According to r²SCAN + spin-orbit coupling, n-type carriers in CuAuSe4 (P21/m) (remark: The undoped crystal's own electrons and holes change the coefficient by 10 μV/K or more up to 10¹⁸ per cm³ at 300 K, up to 10¹⁹ at 600 K and up to 10²⁰ at 900 K, and the second set's often at heavier doping and lower temperature too. Those values hang on the gap, and on giving electrons and holes the same relaxation time. r2SCAN usually makes a gap too narrow. HSE06 gives these bands a gap of 0.52 eV) has a highest power factor over relaxation time (900 K) of 25 ×10¹⁰ W/(m K² s).
According to r2SCAN, Pd2AgSi4 (R-3m) has an interband ε2 (3 eV) of 12 and an interband ε2 (5 eV) of 5.9.
According to HSE06, a (11-20)-oriented α-BeO surface (terminated by BeO over BeO, from the bulk band edges) has a surface ionization energy of 8.42 eV.
According to MACE-MPA-0 (machine-learned potential), a neutral Ti monovacancy (v(Ti)) (site 2 of 2) in Hf3Ti2VN6 (P3m1) (48-site supercell, all Δμ = 0 relative to the elemental phases) has a defect formation energy of 3.47 eV.